DFT results

PdAuZn (I4mm), +1.5% biaxial strain parallel to (001)
functional: r2SCAN+SOC
computed band gap: 0.0 eV

Ge5AsTe4 (I4/mmm)
functional: r2SCAN+rVV10
nearest neighbours (Ge–As): 2.60 Å
nearest neighbours (Ge–Te): 2.87 Å

Ag3SF6 (Cmc21)
functional: r2SCAN+rVV10
formation energy: -1.3 eV/atom

Sc3In3TiSe8 (R-3m)
functional: r2SCAN+rVV10
plasma frequency: 0.89 eV
rms Fermi velocity: 2.73 ×10⁵ m/s
resistivity times mean free path: 202 ×10⁻¹⁶ Ω m²
lowest plasma frequency: 0.83 eV
highest plasma frequency: 1.01 eV
resistivity times mean free path along best axis: 194 ×10⁻¹⁶ Ω m²

ZrPdPtSi2 (I-4m2)
functional: LDA
reflectance at 589 nm: 51.24 %
refractive index at 589 nm: 2.994
extinction coefficient at 589 nm: 2.934
refractive index at 193 nm: 1.710
extinction coefficient at 193 nm: 2.225

YMg2Cu2 (I4/mmm)
functional: r2SCAN
states at the Fermi level per eV per atom of its element (Y 4d): 1.27
states at the Fermi level per eV per atom of its element (Cu 3d): 0.089

Fe2PdAl3 (P4/mmm)
functional: r2SCAN
energy above hull: 49 meV/atom
cohesive energy: 4.46 eV/atom
density: 6.43 g/cm³

Ag2TeO4 (Pbam)
functional: r2SCAN
interband onset: 0.85 eV
sunlight absorbed by an opaque piece: 83 %
daylight through a 10 nm film: 82 %
width of hyperbolic range: 0.00 eV
mean interband ε2 from 800 to 2500 nm: 1.2

NiPbH6 (R-3m), +2.4% biaxial strain parallel to (10-10)
functional: TPSSh
computed smallest direct gap: 3.030 eV

cubic CsSnBr3 (Pm-3m), negative charge carriers (e⁻)
functional: HSE06 + spin-orbit coupling
highest power factor over relaxation time (300 K): 3.2 ×10¹⁰ W/(m K² s)
highest power factor over relaxation time (600 K): 16 ×10¹⁰ W/(m K² s)
highest power factor over relaxation time (900 K): 36 ×10¹⁰ W/(m K² s)

ClF (P21/c)
functional: r2SCAN+rVV10
hole mass (along b): 1.9 m_e
hole mass (along c): 5.4 m_e

CuAu-I ordered InGaAs2 (P-4m2), Si on In's site next to a vacancy of As, an ordered alloy
functional: HSE06
metastable transition level above valence band (+2/+1): 0.56 eV
metastable transition level below conduction band (+2/+1): 0.07 eV

Ni6SnGe (P4/mmm)
functional: r2SCAN
volume: 12 Å³/atom

Ca2Ge4AsP3 (Pm), applied [010]–[001] shear of +6.75%
functional: HSE06
density of states within about 0.2 eV of the Fermi level: 0.054 states/eV per atom

La3FeO (Pm-3m)
functional: PBEsol
computed band gap: 0.0 eV

Sc2GeS (R-3m)
functional: r2SCAN, from the Fermi surface
mean plasma frequency: 2.92 eV

CuInW2O8 (C2/c)
functional: HSE06
computed band gap: 2.1 eV

UI2F (R3m)
functional: r2SCAN+rVV10
energy above hull: 0.0 meV/atom
cohesive energy: 4.65 eV/atom
density: 6.94 g/cm³
formation energy with spin-orbit coupling: -2.143 eV/atom

Y6Ir5Ag (Immm)
functional: r2SCAN
formation energy: -0.8 eV/atom

ScAl3N4 (Cm), missing nitrogen atom (v_N), Wyckoff site 2a, x = 0.3, y = 0, z = 0.29
functional: DD-RSH-CAM
remark: further charges may be stable
transition level above valence band (+3/+2): 2.06 eV
transition level below conduction band (+3/+2): 3.58 eV
transition level above valence band (+2/+1): 2.44 eV
transition level below conduction band (+2/+1): 3.20 eV
transition level above valence band (+1/0): 4.51 eV
transition level below conduction band (+1/0): 1.13 eV

CaNb2CN2 (P-3m1)
functional: r2SCAN
net magnetic moment: 0.0 μB/atom

Cu2ZnO4 (I41/amd)
functional: r2SCAN + spin-orbit coupling
remark: The undoped crystal's own electrons and holes change the coefficient by 10 μV/K or more up to 10¹⁹ per cm³ at 600 K and up to 10²⁰ at 900 K, and the second set's often at heavier doping and lower temperature too. Those values, of which some even have their sign reversed, hang on the gap, and on giving electrons and holes the same relaxation time. r2SCAN usually makes a gap too narrow. HSE06 gives these bands a gap of 2.26 eV
undoped Seebeck coefficient (a, 300 K): -789 μV/K
undoped Seebeck coefficient (a, 600 K): -481 μV/K
undoped Seebeck coefficient (a, 900 K): -361 μV/K
undoped Seebeck coefficient (c, 300 K): 1093 μV/K
undoped Seebeck coefficient (c, 600 K): 685 μV/K
undoped Seebeck coefficient (c, 900 K): 517 μV/K

LaPd6Sb4 (P-6m2)
functional: r2SCAN
field gradient Vzz (La): -5.54 ×10²¹ V/m²
field gradient's asymmetry (La): 0.00
quadrupole coupling size (La): 27.6 MHz
highest NQR line (La): 5.91 MHz

nordenskiöldine (CaSn(BO3)2)
functional: r2SCAN
bulk over shear modulus: 2.01
longitudinal sound speed: 7.18 km/s
transverse sound speed: 3.93 km/s
mean sound speed: 4.38 km/s
Debye temperature: 586 K
minimum lattice thermal conductivity: 1.7 W/(m K)